{"compound": "AsPtSr", "space_group": "I4₁md", "method": "r²SCAN", "DOS at the Fermi level [per eV per atom]": 0.36}
{"compound": "Zr3TiNb3N8", "space_group": "R-3m", "method": "r²SCAN", "DOS at the Fermi level [per eV per atom]": 0.42}
{"compound": "Au₂PdZn₆", "space_group": "Immm", "method": "r²SCAN", "DOS at the Fermi level [per eV per atom]": 0.30}
{"compound": "NiPd₄Pt₃", "space_group": "I4/mmm", "method": "r²SCAN", "DOS at the Fermi level [per eV per atom]": 1.12}
{"compound": "Al₂MnPd₅", "space_group": "I4/mmm", "method": "r²SCAN", "DOS at the Fermi level [per eV per atom]": 0.33}
{"compound": "Ba₂Pd₅Sb", "space_group": "I4mm", "method": "r²SCAN", "DOS at the Fermi level [per eV per atom]": 0.48}
{"compound": "CoRh₂Y₆", "space_group": "P2₁/c", "method": "r²SCAN", "DOS at the Fermi level [per eV per atom]": 0.78}
{"compound": "B₂Ni₁₃Pr₃", "space_group": "P6/mmm", "method": "r²SCAN", "DOS at the Fermi level [per eV per atom]": 0.52}
{"compound": "MgCu5Au6", "space_group": "Immm", "method": "r²SCAN", "DOS at the Fermi level [per eV per atom]": 0.29}
{"compound": "Pa7Tl", "space_group": "Fm-3m", "method": "r²SCAN", "DOS at the Fermi level [per eV per atom]": 1.65}
{"compound": "GaMg₅Pd₆", "space_group": "Immm", "method": "r²SCAN", "DOS at the Fermi level [per eV per atom]": 0.38}
{"compound": "CoGa₂Ir₂NiTi₂", "space_group": "P4̄m2", "method": "r²SCAN", "DOS at the Fermi level [per eV per atom]": 0.47}